First-principles data

compound & symmetry & theory & result & experiment \\
\hline
CrGaZnO4 & No. 74 & r2SCAN+U & electron effective mass along the c axis 0.34 m_0; conduction-band effective mass along b 0.34 m_0; electron effective mass along a 0.36 m_0 & - \\
Al2BaSe4 & No. 66 & r2SCAN+rVV10 and r2SCAN & electron Fröhlich coupling constant 1.53; polaronic binding energy of a conduction electron 40 meV; electron effective mass including polaronic renormalisation 0.71 m_0; average LO phonon energy 25 meV & - \\
GaInSe3 & No. 36 & r2SCAN+rVV10 & effective hole mass parallel to b 0.46 m_0; m*_h,a 0.95 m_0; c-axis hole effective mass 2.0 m_0 & - \\
Rh2ZrHfSb2 & No. 160 & GW (G0W0 from r2SCAN) & computed minimum direct band gap 1.968 eV & - \\
BaC2 & No. 15 & PET-OMAD-S (machine-learned potential) & heat of formation 0.15 eV/atom & BaC2 (I4/mmm): formation enthalpy = -18 kcal/mol (298 K) \\
HfZrNi4 & F-43m & RPA@r2SCAN & heat of formation -0.44 eV/atom & - \\
Ti4GeSiC2 & No. 187 & DFT-r2SCAN & EFG tensor eigenvalue V_zz for Ge -21.4 ×10²¹ V/m²; (V_xx − V_yy)/V_zz at the Ge site 0.00; absolute value of the nuclear quadrupole coupling constant of germanium 101 MHz; highest Ge NQR frequency 16.9 MHz; EFG tensor eigenvalue V_zz for Si -8.52 ×10²¹ V/m²; (V_xx − V_yy)/V_zz at the Si site 0.00 & - \\
P42/mnm GeO2(110) on Pnma YF3(010) & - & r2SCAN+rVV10 with HSE06 band edges & valence band discontinuity ΔE_v (positive if higher in GeO2) 2.74 eV; conduction band discontinuity ΔE_c (positive if higher in GeO2) -3.82 eV & - \\